Calculated properties

1. orthorhombic CaCuIn2 (Cmcm): r2SCAN meta-GGA total spin moment 0.00 μB per formula unit